Computed values

- HgLi2Cl3I (P1, No. 1): DFT-PBEsol lowest optical phonon at the zone centre (negative if imaginary) 31.41 cm⁻¹, mean electronic relative permittivity 3.415, long-wavelength refractive index (mean over directions) 1.848
- L12 FePt3 (Pm-3m), +0.8% biaxial strain in the (001) plane: hybrid DFT (HSE06) (remark: not the ground state) lowest optical phonon at the zone centre (negative if imaginary) 110.2 cm⁻¹
- ReBa2KO6 (Fm-3m, No. 225): vdW-DF-cx lowest optical phonon at the zone centre (negative if imaginary) -152.0 cm⁻¹
- C2BrNO (P-1, No. 2), external pressure of 1.5 GPa: rVV10 lowest optical phonon at the zone centre (negative if imaginary) 46.02 cm⁻¹
- InOsMoLi (F-43m, No. 216): DFT-PBEsol lowest optical phonon at the zone centre (negative if imaginary) 156.3 cm⁻¹
- CrVB2 (Amm2, No. 38), external pressure of 5 GPa: PET-MAD-S 1.6 (machine-learned potential) lowest optical phonon at the zone centre (negative if imaginary) 285.7 cm⁻¹
- Ga5FeLa (P4/mmm, No. 123): DFT (r2SCAN) (remark: not the ground state; doubtful) lowest optical phonon at the zone centre (negative if imaginary) 30.35 cm⁻¹
- ordered HgSe0.6Te0.4 (R3m, No. 160): DFT (r2SCAN) lowest optical phonon at the zone centre (negative if imaginary) 14.47 cm⁻¹